Calculated properties

Crystal; Space group; Case; Functional; Remark; Result
FeZn4; I4/m; -; DFT (r2SCAN); -; "shear modulus 36.8 GPa; Young's modulus 99.2 GPa; Poisson ratio 0.35; density 7.87 g/cm³; hydrostatic bulk modulus 109 GPa; universal anisotropy index 4.5"
orthorhombic Ga3AlP2Sb2; Cmm2, No. 35; -; r2SCAN+rVV10; doubtful; mean electron effective mass 0.17 m_e
tetragonal V5WRu4(1 1 0) surface; P4/mmm, No. 123; d_slab = 8.5 Å; hybrid DFT (HSE06); doubtful: it includes the strain energy of another functional's geometry; surface energy 2.76 J/m2
monoclinic Rb3YSc2Te6; C2/m, No. 12; -; r2SCAN+rVV10; -; "field gradient Vzz (Y) 0.51 ×10²¹ V/m²; field gradient's asymmetry (Y) 0.43; field gradient Vzz (Sc) -0.122 ×10²¹ V/m²; field gradient's asymmetry (Sc) 0.60; quadrupole coupling size (Sc) 0.648 MHz; highest NQR line (Sc) 0.134 MHz"